DFT results

Calculations on MgPdNiIn (F4̄3m, no. 216) with HSEsol yield a density of states within about 0.2 eV of the Fermi level of 0.352 states/eV per atom and a mean Fermi velocity of 9.894 10⁵ m/s.
Calculations on CsSbSe₄ (P1̄, no. 2) with r²SCAN+rVV10 yield a volume of 34 Å³/atom.
Calculations on TiV₂Pt₉ (P4/mmm, no. 123) with r2SCAN yield a log moment slope with log volume of 0.88 and a hydrostatic bulk modulus of 251 GPa.
With r2SCAN, we obtain for Mg₆Ir₁₁B₅ (Pmm2, no. 25) a states at the Fermi level per eV per atom of its element (Ir 5d) of 0.31 and a states at the Fermi level per eV per atom of its element (B 2p) of 0.12.
Calculations on conduction-band electrons in MgHgSe₂ (Cm, no. 8) with r²SCAN+SOC yield a highest power factor over relaxation time (300 K) of 1.4 ×10¹⁰ W/(m K² s), a highest power factor over relaxation time (600 K) of 3.9 ×10¹⁰ W/(m K² s) and a highest power factor over relaxation time (900 K) of 7.0 ×10¹⁰ W/(m K² s).
Calculations on a neutral Se vacancy in Sb8Se3S9 (P-1) (site 2i at 0.02 0.2 0.78, Se-rich) with r²SCAN+rVV10 yield a unrelaxed formation energy of 2.27 eV and a change of net moment of 0.0 μB.
Calculations on KMgVBr6 (C2/c) with r²SCAN+U+rVV10 yield an effective density of valence states at 300 K of 5.7e+20 per cm³, a distance to the next valence band of its spin of 0.00 eV and a distance to the valence top of the other spin of 0.46 eV.
Calculations on GaAl₃O₆ (R3̄, no. 148) with r2SCAN yield a highest phonon frequency of 857 cm-1, a highest longitudinal phonon frequency at gamma of 857 cm-1, a mean phonon frequency of 471 cm-1, a Debye temperature of the mean phonon frequency of 903 K, a widest phonon gap of 0 cm-1 and a zero point energy of 87.6 meV/atom.
Calculations on a nickel atom occupying a tantalum lattice site in TaTe₄ (C2/c, no. 15) (site fraction 1/6) with HSE06 yield a calculated gap between filled and empty levels of 0.000 eV.
Calculations on sulvanite-type Cu₃VTe₄ (P4̄3m, no. 215) (600 K) with r²SCAN+rVV10 yield a frequency below which heat is carried (50%) of 32 cm-1 and a frequency below which heat is carried (90%) of 66 cm-1.
With optB88-vdW, we obtain for 1T-SnSe₂ (+1.12% shear, axes [112̄0] and [0001]) a lowest optical phonon at the zone centre (negative if imaginary) of 116.5 cm⁻¹.
Calculations on Ba₂GeTe₂Se₂ (P2₁/m, no. 11) with AMSET (on r²SCAN's bands) yield a mobility of electrons in the photodiode of 14.0 cm²/(V s) and a mobility of holes in the photodiode of 19.9 cm²/(V s).
With r2SCAN, we obtain for BaMgIn2Sn (Imm2) an energy of formation of -0.5 eV/atom.
With r²SCAN+U, we obtain for ZnNi₃O₇ (R3̄, no. 148) a rms displacement along one axis at 298 K (Zn) of 0.079 Å, a rms displacement along one axis at 298 K (Ni) of 0.061 Å and a rms displacement along one axis at 298 K (O) of 0.076 Å.
Calculations on Sr₂NiCuGe₄ (Amm2, no. 38) with r2SCAN yield a plasma frequency of 4.29 eV, a rms Fermi velocity of 5.94 ×10⁵ m/s, a resistivity times mean free path of 16.5 ×10⁻¹⁶ Ω m², a lowest plasma frequency of 3.24 eV, a highest plasma frequency of 5.09 eV and a resistivity times mean free path along best axis of 11.7 ×10⁻¹⁶ Ω m².
With HSE06, we obtain for a vacancy–hydrogen defect pair (V_{O}–Hᵢ) in hexagonal GeO₂ (remark: v_O–H_i(+3) may not be converged) a net spin moment (charge +3) of 0 μB.
Calculations on Ta₃Ga (P4/mmm, no. 123) with r2SCAN yield a density of states within about 0.2 eV of the Fermi level of 0.501 states/eV per atom.
With PET-OMat-S (machine-learned potential), we obtain for PdSi₂ (Fm3̄m, no. 225) an elastic constant C11 of 144.7 GPa, an elastic constant C12 of 139.1 GPa and an elastic constant C44 of -2.31 GPa.
Calculations on Rb2Bi2(SeO3)3F2 (Cm) with r2SCAN yield a highest phonon frequency of 830 cm-1, a highest longitudinal phonon frequency at gamma of 830 cm-1, a mean phonon frequency of 284 cm-1, a Debye temperature of the mean phonon frequency of 544 K, a widest phonon gap of 139 cm-1 and a zero point energy of 52.8 meV/atom.
With r²SCAN+rVV10, we obtain for a monoclinic Ta₂Se₃ (101̄)/tetragonal MoO₂ (100) junction a work of separation of 0.44 J/m², a shortest distance across of 2.24 Å and a contact potential of -1.44 eV.
With r²SCAN+rVV10, we obtain for C₄H₈Cl₂CuN₂O₄ (C2/c, no. 15) an electron mass (along c) of 32 m_e.
With r²SCAN with HSE06 band edges, we obtain for In on Cd₂SeTe (001) (remark: this method failed a lab check: a barrier's change between two contacts on one III–V crystal; this method failed a lab check: a barrier's change between two nitrides or other such compounds on Si or Ge) an electron barrier of -0.12 eV and a hole barrier of 1.22 eV.
With r²SCAN+rVV10 with HSE06 band edges, we obtain for P63/mmc C(0001) on R-3c AlF3(0001) (remark: this method failed a lab check: a barrier's change between two metals on one substrate) an electron barrier of 0.53 eV and a hole barrier of 10.220 eV.
With r2SCAN, we obtain for La₆RhCo (R3̄, no. 148) a calculated band gap of 0.0 eV.
Calculations on Rb3ScBi2 (Ibam) with r²SCAN+rVV10 yield an energy above hull of 0.0 meV/atom, a cohesive energy of 2.61 eV/atom, a density of 4.46 g/cm³ and a formation energy with spin-orbit coupling of -0.628 eV/atom.
With r2SCAN, we obtain for Cu2FeSiS4 (Pmn21) an electron mass (along a) of 18 m_e, an electron mass (along c) of 20 m_e and an electron mass (along b) of 36 m_e.
Calculations on a chlorine atom occupying a selenium lattice site in skutterudite Rh₂Ge₃Se₃ (18f site at (0.02, 0.19, 0.33)) with r²SCAN with HSE06 band edges yield a transition level above valence band (+1/0) of 0.93 eV and a transition level below conduction band (+1/0) of 0.04 eV.
Calculations on Tl₂TiS₄ (Pbca, no. 61) with r2SCAN yield a r2SCAN gap without the coupling of 1.43 eV.
Calculations on Na₂CuPdBr₆ (P2₁/c, no. 14) with r²SCAN+U+rVV10 yield a nearest neighbours (Cu–Br) of 2.46 Å, a nearest neighbours (Pd–Br) of 2.52 Å and a nearest neighbours (Na–Br) of 2.94 Å.
With r2SCAN, we obtain for Ti2TaNi9 (P4/mmm) a mean Bader charge (Ti) of 1.47 e, a mean Bader charge (Ta) of 1.35 e and a mean Bader charge (Ni) of -0.48 e.
Calculations on NaPuO4 (P21/c) with r2SCAN yield a distance to the next valence band of its spin of 0.01 eV.
With r²SCAN+rVV10, we obtain for La₅Bi₄Se (Immm, no. 71) a band centre from the Fermi level (filled shells, Bi 6p) of -2.18 eV, an electrons per atom (filled shells, Se 4p) of 4.6 and a band centre from the Fermi level (filled shells, Se 4p) of -4.09 eV.